Simulation summary

Calculations on CuPt (I41/amd) with DFT (PBEsol) yield a DOS near E_F (about ±0.2 eV) of 0.802 states/eV per atom, an average Fermi velocity of 2.859 10⁵ m/s, a direction-averaged Drude plasma frequency of 4.434 eV, an intraband plasma energy for polarisation parallel to the basal plane of 4.344 eV, a direction-averaged ρλ of 12.24 10⁻¹⁶ Ω m² and a ρ_0λ within the basal plane of 13.36 10⁻¹⁶ Ω m².